Simulation summary

Ti7Be3N9 (R3m, No. 160) by r2SCAN → total magnetic moment 0.00 μB per formula unit
CoCaO3 (Pnma, No. 62) by r2SCAN → net moment 1.0 μB per formula unit
NiCu2O3 (C2, No. 5) by r2SCAN → total spin moment per formula unit 0.00 μB
TaSb3O7 (P21, No. 4) by r2SCAN → total magnetic moment 0.00 μB per formula unit